Computed values

1. A-type lanthanum oxide, complex of a hydrogen interstitial defect and a vacant lanthanum site: HSE (remark: the host may rearrange around v_La–H_i(0)) (0/−2) level relative to the valence band maximum 1.44 eV, (0/−2) level's depth below the conduction band minimum 3.87 eV
2. monoclinic hafnium oxide, complex of a native oxygen interstitial and a tungsten substitutional on hafnium: HSE (remark: the host may rearrange around W_Hf–O_i(-3); the host may rearrange around W_Hf–O_i(-4)) (−3/−4) level relative to the valence band maximum 5.64 eV